Computed values

Y₃CuSe₆ [P1̄] / PBEsol+DMFT / electronic heat capacity coefficient γ 6.14 mJ/(mol K²)
ZrFeRhGa (110) [F4̄3m], 6.5 Å thick / PBEsol+DMFT / electronic heat capacity coefficient γ 38.960 mJ/(mol K²)
Fe₂Co₅ [R3̄m], at the lattice parameters of Ru₂Co₅ / PBEsol+DMFT / electronic heat capacity coefficient γ 161.28 mJ/(mol K²)
Pt2Cu, (0001) film, about 13 Å thick, with Ni for the outermost Pt / PBEsol+DMFT / electronic heat capacity coefficient γ 60.48 mJ/(mol K²)
alpha-Sr2VO4 [I4/mmm], +2.4% biaxial strain in the (100) plane, other dimensions held / PBEsol+DMFT / electronic heat capacity coefficient γ 35.434 mJ/(mol K²)
FeNi₃S₄ [P4̄3m] / PBEsol+DMFT / electronic heat capacity coefficient γ 25.616 mJ/(mol K²)
chromium disilicide (CrSi2) [I4/mmm] / PBEsol+DMFT / electronic heat capacity coefficient γ 0.759 mJ/(mol K²)
TaCrNb₂C₄ [C2/m] / PBEsol+DMFT / electronic heat capacity coefficient γ 21.456 mJ/(mol K²)